{"compound": "Ca3Bi2Se6", "space_group": "R-3m", "method": "LAK", "calculated band gap [eV]": 1.56}
{"compound": "Er5Au2Sb", "space_group": "I4/mcm, no. 140", "system": "(1 1 0) facet, terminated by half a layer of Er over Er2Sb2", "method": "r²SCAN", "work function [eV]": 3.20}
{"compound": "CsPtOsO6", "space_group": "Imma", "method": "r²SCAN", "volume [Å³ per atom]": 14.5}
{"compound": "Rb3CoCl5", "space_group": "I4/mcm, no. 140", "method": "HSE", "calculated least direct gap [eV]": 4.69}
{"compound": "wurtzite BeO", "system": "vanadium incorporated on the beryllium sublattice", "method": "r²SCAN with HSE06 band edges", "unpaired electrons (charge +3)": 0.00, "unpaired electrons (charge +2)": 1, "unpaired electrons (charge +1)": 2, "unpaired electrons (charge 0)": 3, "unpaired electrons (charge -1)": 4, "unpaired electrons (charge -2)": 5}
{"compound": "AgCd2AlTe4", "space_group": "I-4", "system": "temperature: 300", "method": "Boltzmann equation in r²SCAN", "mean lattice thermal conductivity at 300 K by the Boltzmann equation in r2SCAN [W/(m K)]": 2.20, "lattice thermal conductivity in r2SCAN at 300 K in the worst direction [W/(m K)]": 2.01, "ratio of the best direction's lattice thermal conductivity to the worst's at 300 K by the Boltzmann equation in r2SCAN": 1.14, "mean width of the phonons, as a share of their frequency, at 300 K by the Boltzmann equation in r2SCAN [%]": 2.34, "share of the lattice thermal conductivity that is tunnelling between modes at 300 K by the Boltzmann equation in r2SCAN [%]": 3.58}
{"compound": "Ba2MoN2", "space_group": "P4/nmm, no. 129", "method": "r²SCAN", "density [g/cm³]": 4.68, "energy above competing phases [meV/atom]": 352, "cohesive energy [eV/atom]": 4.37, "states at Fermi level [per eV per atom]": 0.49}
{"compound": "Mn3SnO8", "space_group": "P2, no. 3", "method": "HSE", "sizes of the largest moments within atomic spheres (Mn) [μB]": 2.63}